| Crystal | Space group | Case | Theory | Remark | Result |
|---|---|---|---|---|---|
| cubic LaInF6 | Fm-3m, no. 225 | (100) surface plane, F-terminated, with LaInF4 beneath | DFT-r2SCAN | - | surface energy 0.6 J/m² |
| triclinic C8H8N8S2Zn | P-1, no. 2 | - | r2SCAN+rVV10 | - | mean Bader basin volume (Zn) 11.5 Å³; mean Bader basin volume (C) 9.1 Å³; mean Bader basin volume (N) 15.2 Å³; mean Bader basin volume (H) 5.7 Å³; mean Bader basin volume (S) 30.8 Å³ |
| FeGa3 | P42/mnm | holes | HSE06 + spin-orbit coupling | - | Seebeck coefficient at 600 K (doping 1e+18 per cm³) 684 μV/K; Seebeck coefficient at 600 K (doping 1e+19 per cm³) 487 μV/K; Seebeck coefficient at 600 K (doping 1e+20 per cm³) 292 μV/K; Seebeck coefficient at 600 K (doping 1e+21 per cm³) 119 μV/K |
| manganese germanium diphosphide chalcopyrite | - | temperature: 300, mass of: P, mass: 14.0 | Boltzmann equation in r2SCAN, with P's mass set to 14 | - | mean width of the phonons, as a share of their frequency, at 300 K by the Boltzmann equation in r2SCAN, with one element's mass changed 0.37 %; share of the lattice thermal conductivity that is tunnelling between modes at 300 K by the Boltzmann equation in r2SCAN, with one element's mass changed 0.89 %; share of the heat-carrying phonons' scattering that is by four-phonon collisions at 300 K by the Boltzmann equation in r2SCAN, with one element's mass changed 8.5 %; free path beyond which half of the heat is carried at 300 K by the Boltzmann equation in r2SCAN, with one element's mass changed 121.7 nm |
| orthorhombic LiAgSe | Pmn21, no. 31 | - | MS1 | - | volume 20 Å³ per atom |
| Ti6CN3 | P21/m | (20-3) surface | DFT-r2SCAN | - | surface energy 2.2 J/m² |
| TiNbMn2Ge2 | P-62m | - | DFT-r2SCAN | - | magnetic moment 0.9 μB per atom |
| triclinic Ca7Sn16TaO32 | P1, no. 1 | - | r2SCANh | the magnetic order is undecided | magnetic moment 0.0 μB per atom |
| ZrNb5C6 | C2/m | - | DFT-r2SCAN | - | formation energy -0.7 eV per atom |
| Ba3Sr3Sb4As2 | P-62m | - | r2SCAN+rVV10 shifted to the HSE06 gap | - | onset of direct absorption at 10 per μm 1.77 eV; efficiency of an ideal solar cell 0.5 μm thick by direct absorption 6.7 % |
| MnP4O12 | Pbcn | - | r2SCAN+U | - | electron mass (along a) 7.8 m_e; electron mass (along c) 16 m_e; electron mass (along b) 29 m_e |
| 4H-silicon carbide | P63mc, no. 186 | complex formed by a F atom occupying a C lattice site and a Si-on-C antisite | DFT-HSE06 | - | metastable transition level above valence band (+3/+2) 0.83 eV; metastable transition level below conduction band (+3/+2) 2.31 eV; metastable transition level above valence band (+2/+1) 0.21 eV; metastable transition level below conduction band (+2/+1) 2.93 eV |
| ZnCdSn2O6 | R3 | - | DFT-r2SCAN | - | formation energy -1.7 eV per atom |
| cubic Co2MnSi (110)/monoclinic Nb2Se (100) | - | - | r2SCAN+rVV10 | - | work of separation 2.61 J/m²; shortest distance across 2.41 Å; contact potential 0.776 eV |
| Ni5Sb(PO4)6 | R3 | - | r2SCAN+U | - | electrons per atom (filled shells, Ni 3d) 8.1; band centre from the valence band top (filled shells, Ni 3d) -2.60 eV; electrons per atom (filled shells, Sb 5s) 0.7; band centre from the valence band top (filled shells, Sb 5s) -10.46 eV; electrons per atom (filled shells, Sb 5p) 1.1; band centre from the valence band top (filled shells, Sb 5p) -7.22 eV |
| FeInF6 | P-31c | - | r2SCAN+U and HSE06 | - | highest polar longitudinal frequency 635 cm-1 |